Calculated properties

## RuPtNi2Si4 (Pm)
MACE-MPA-0 (machine-learned potential) results
volume per atom: 13 A^3/atom

## Tl2PdCl6 (Fm-3m)
r²SCAN+rVV10 results
volume per atom: 25 A^3/atom

## Mg2Ir3As (P63/mmc)
DFT (PBEsol) results
volume per atom: 16 A^3/atom

## Hf2Ir2Sn (P3m1)
DFT (PBE) results
volume per atom: 20 A^3/atom